First-principles data

Calculations on the Cr$_{2}$Hf$_{2}$C$_{3}$(001) surface (space group C2/m) (Cr-terminated, with C beneath) with r2SCAN yield a moment within spheres of topmost atoms (Cr) of 2.12 μB.